Computed values

Ge<sub>2</sub>Sr (space group R-3m) | DFT-r2SCAN | distance between nearest germanium atoms: 2.58 Å | NN Sr–Ge separation: 3.25 Å
anti-Ruddlesden-Popper OSb<sub>2</sub>Sr<sub>4</sub>, electrons in the conduction band | HSE06+SOC | largest ratio of power factor to scattering time at 600 K with a thermopower of at least 100 μV/K in magnitude: 6.7 ×10¹⁰ W/(m K² s) | largest ratio of power factor to scattering time at 900 K with a thermopower of at least 100 μV/K in magnitude: 13 ×10¹⁰ W/(m K² s)
AgGa<sub>2</sub>Ge<sub>5</sub> (space group Fmmm) | MS-PBEl | DOS within ~0.2 eV of E<sub>F</sub>: 0.371 states/eV per atom
P<sub>3</sub>Sr<sub>4</sub> (space group I-43d) | r2SCAN+rVV10 | ω<sub>p</sub>: 1.71 eV | r.m.s. Fermi speed: 1.77 ×10⁵ m/s | bulk resistivity × electron mean free path: 33.6 ×10⁻¹⁶ Ω m²
rubidium lutetium cadmium selenide RbLuCdSe3 (space group Cmcm) | r2SCAN+rVV10 | energy separation between the two highest valence bands: 0.03 eV
MoS<sub>6</sub>Se<sub>2</sub>W<sub>3</sub> (space group P-6m2) | DFT-HSE06 | calculated bandgap: 1.1 eV
O<sub>3</sub>SnSr (space group P2<sub>1</sub>/m) | DFT-r2SCAN | first-order pressure coefficient of the electronic gap: 19.9 meV/GPa | calculated bandgap volume deformation potential α<sub>V</sub>: -0.97 eV | calculated slope of the minimum direct gap vs. ln(V/V<sub>0</sub>): -1.24 eV | bulk modulus (K): 48.8 GPa
ScZnZr<sub>2</sub> (space group I-4m2) | PET-OMAD-S (machine-learned potential) (remark: without LO-TO splitting) | ω<sub>max</sub>(Γ): 232 cm^-1